Ta4WGeB2 (space group I4/mcm) / r²SCAN / imaginary part of the interband dielectric function at 3 eV 15 / imaginary part of the interband dielectric function at 5 eV 12